r²SCAN with HSE06 band edges predicts that Si on Al's site in CuAl3As2Se2 in P-4m2 (site 1d at 0 0 0.5) has a number of unpaired electrons per defect of charge +1 of 0.00, a number of unpaired electrons per defect of charge 0 of 1 and a number of unpaired electrons per defect of charge -1 of 0.00.
r²SCAN with HSE06 band edges predicts that a Vac_{Be} center in ZnBeSi2N4 in I-4, tetragonal has a number of unpaired electrons per defect of charge +1 of 3, a number of unpaired electrons per defect of charge 0 of 2, a number of unpaired electrons per defect of charge -1 of 1 and a number of unpaired electrons per defect of charge -2 of 0.00.
r²SCAN with HSE06 band edges gives a Sn_{Mg} center in MgSn2O5 in Cmcm, orthorhombic (remark: further charges may be stable) a number of unpaired electrons per defect of charge +2 of 0.00 and a number of unpaired electrons per defect of charge +1 of 1.
r²SCAN with HSE06 band edges predicts that a Vac_{Bi} center in Ti2Ir2BiAs in Pm, monoclinic (1a (0.49, 0, 0.01)) has a number of unpaired electrons per defect of charge +1 of 0.00, a number of unpaired electrons per defect of charge 0 of 1 and a number of unpaired electrons per defect of charge -3 of 2.
r²SCAN with HSE06 band edges gives a Cl_{O} center in GaAl3O6 in P-1, triclinic (atomic position 2i: 0.12, 0.83, 0.67) (remark: further charges may be stable) a number of unpaired electrons per defect of charge +1 of 0.00 and a number of unpaired electrons per defect of charge 0 of 1.
r²SCAN+rVV10 with HSE06 band edges predicts that a C_{P} center in CuP10 in P-1, triclinic (atomic position 2i: 0.17, 0.13, 0.01) has a number of unpaired electrons per defect of charge 0 of 1 and a number of unpaired electrons per defect of charge -1 of 0.00.
r²SCAN with HSE06 band edges gives a Zr_{Y} center in cubic Y2O3 in Ia-3, cubic (8a (0, 0, 0)) (remark: further charges may be stable) a number of unpaired electrons per defect of charge +1 of 0.00 and a number of unpaired electrons per defect of charge 0 of 1.
r²SCAN with HSE06 band edges gives a Hf_{i} center in orthorhombic SrHfO3 in Pnma, orthorhombic a number of unpaired electrons per defect of charge +4 of 0.00, a number of unpaired electrons per defect of charge 0 of 0.00, a number of unpaired electrons per defect of charge -1 of 1 and a number of unpaired electrons per defect of charge -2 of 2.